## CoFeSc in Imma
DFT-r2SCAN results
single-crystal elastic constant C44: 82.5 GPa
single-crystal elastic constant C55: 82.8 GPa
single-crystal elastic constant C66: 58.1 GPa

## CdZnTe2 in Cm, In on Cd's site, site 2a at 0 0 0
DFT-HSE06 results
remark: further charges may be stable
ε(+/−) − E_v: 1.79 eV
E_c − ε(+/−): 0.04 eV

## Tc2Sc in I4/mmm
r2SCAN with the coupling to phonons results
r2SCAN Sommerfeld coefficient: 4.20 mJ/(mol K²)

## InCu5Pd6 in Cmmm
DFT-r2SCAN results
volume-normalized absorption cross section of a small nanosphere in water (400–700 nm): 20 μm²/μm³
volume-normalized absorption cross section of a small nanosphere in water (700–1350 nm): 4.5 μm²/μm³

## Mn2GdRaO5 in P4/mmm
r2SCAN+U results
magnetization: 0.67 T
degree of spin polarisation at the Fermi energy: 2 %

## K2ZrTaO6 in Fm-3m
DFT-HSE06 results
remark: without LO-TO splitting
maximum zone-center phonon frequency (no LO-TO splitting): 873 cm^-1

## Ta4FeRh in P4/mcc
DFT-r2SCAN results
plasma energy ħω_p: 2.82 eV
root mean square (RMS) electron velocity on the Fermi surface: 2.74 ×10⁵ m/s
product of electrical resistivity ρ and carrier mean free path λ: 18.4 ×10⁻¹⁶ Ω m²
minimum plasma frequency: 2.58 eV
maximum plasma frequency: 3.25 eV
best-axis ρλ: 15.2 ×10⁻¹⁶ Ω m²

## C3H7CoNO7 in P2_12_12_1
DFT-HSE06 results
computed bandgap energy: 4.80 eV

## Mn3Si in I4mm
DFT-r2SCAN results
maximum local moment m_max: 3.16 μB
magnetization: 0.00 T
magnitude of the spin polarisation of the Fermi-level density of states: 0.00 %
measured: Mn3Si (DO3, Fm-3m): ordered moment = 1.72 μB (for Mn, B site)

## IrZrSi2 in Cmcm
DFT-r2SCAN results
single-crystal elastic constant C44: 53.4 GPa
single-crystal elastic constant C55: 63.7 GPa
single-crystal elastic constant C66: 68.5 GPa

## amorphous Ge12Se54S34
r2SCAN with HSE06's shift results
remark: a learned potential made the glass
real part of the refractive index at 1550 nm: 2.367

## Al2Se3 in R-3m
DFT (LDA) results
remark: doubtful: the gap is so narrow that the bands may be crossed or inverted
computed bandgap energy: 0.12 eV
measured: Al2Se3 (α): band gap = 3.1 eV

## Bi2AuPd4 in C2/m
DFT-r2SCAN results
plasma energy ħω_p: 4.36 eV
root mean square (RMS) electron velocity on the Fermi surface: 5.53 ×10⁵ m/s
product of electrical resistivity ρ and carrier mean free path λ: 14.9 ×10⁻¹⁶ Ω m²
minimum plasma frequency: 3.39 eV
maximum plasma frequency: 4.82 eV
best-axis ρλ: 12.6 ×10⁻¹⁶ Ω m²

## In2Hf3S6 in C2/m
DFT-r2SCAN results
interband part of Im ε(ω) at a photon energy of 0.5 eV: 24
interband part of Im ε(ω) at a photon energy of 0.75 eV: 9.2
interband part of Im ε(ω) at a photon energy of 1 eV: 6.0
interband part of Im ε(ω) at a photon energy of 1.25 eV: 2.7
interband part of Im ε(ω) at a photon energy of 1.5 eV: 2.5
interband part of Im ε(ω) at a photon energy of 2 eV: 2.2

## Cd2Na3Cl7 in Cmc2_1
DFT-r2SCAN results
effective mass of holes in the c direction: 3.9 m_0
hole effective mass along b: 5.9 m_0
effective mass of holes in the a direction: 27 m_0

## ZnO(10-10) with an Al4SiC4(10-10) overlayer
r2SCAN+rVV10 with HSE06 band edges results
valence-band offset (Al4SiC4 minus ZnO): 1.90 eV
conduction-band offset (Al4SiC4 minus ZnO): 1.31 eV

## SnIn3Au3 in R-3, (11-20) slab, 8.2-Å-thick slab
DFT-PBEsol results
remark: doubtful
near-Fermi-level density of states (DOS, window half-width ≈ 0.2 eV): 0.355 states/eV per atom

## CdHgSeS in R3m, indium incorporated on the cadmium sublattice (In_Cd), defect formation energy minimized over growth conditions
r2SCAN+rVV10 with HSE06 band edges results
midgap formation energy: -0.23 eV

## In2PdRh in Fm-3m
DFT (LDA) results
heat of formation: -0.46 eV atom⁻¹

## Ta2Ti3C4 in C2/m
DFT-r2SCAN results
heat of formation: -0.89 eV atom⁻¹

## Pd6MnSb2 in C2/m
DFT-r2SCAN results
distance between the nearest manganese and palladium atoms: 2.64 Å
distance between the nearest palladium and antimony atoms: 2.68 Å

## SnFe8Hf3 in R3m
DFT-r2SCAN results
G: 87.3 GPa
Young's modulus of elasticity: 221 GPa
Poisson coefficient: 0.26
density: 10.5 g/cm^3
B: 157 GPa
universal anisotropy: 0.17

## MgBa2H6 in P-3m1
diffusion Monte Carlo on cohesion (with LDA's fixed nodes, against r2SCAN+rVV10) results
change in cohesive energy on going from DFT to diffusion QMC: -0.11 eV atom⁻¹

## Bi2Se2ICl in P3m1
DFT-HSE06 results
computed bandgap energy: 1.57 eV

## Y3LuO6 in C2
DFT-r2SCAN results
remark: signs depend on the cell's orientation
Pockels coefficient r52: 0.02 pm/V
Pockels coefficient r32: 0.00 pm/V

## Zr3Ag3S8 in R-3m
DFT-r2SCAN results
CIELAB lightness: 63
a*: -1
CIE b*: -5
chroma C*: 5

## Al3NdSrO7 in Cmm2
DFT-HSE06 results
remark: 4f levels left out
computed minimum direct band gap: 6.22 eV

## SnCsPO4 in Pnma
DFT-r2SCAN results
distance between the nearest phosphorus and oxygen atoms: 1.51 Å
distance between the nearest tin and oxygen atoms: 2.14 Å
distance between the nearest cesium and oxygen atoms: 3.02 Å

## ZrHf3O8 in P-1, vacancy-mediated oxygen self-diffusion, ion charge: -2, path: the easiest
HSE06 on a learned potential's paths results
E_mig: 0.85 eV

## AlFeGe in P4_2/mmc
DFT-r2SCAN results
G: 73.2 GPa
Young's modulus of elasticity: 178 GPa
Poisson coefficient: 0.22
density: 5.70 g/cm^3
B: 103 GPa
universal anisotropy: 0.84

## Hg5TeSe4 in P3m1
r2SCAN+rVV10 results
magnetic moment: 0.00 μB/atom

## ZrTi5CrN7 in R3m
PET-OMat-S (machine-learned potential) results
lowest q = 0 optical phonon frequency ν_opt (minus sign if imaginary): 91.84 cm^-1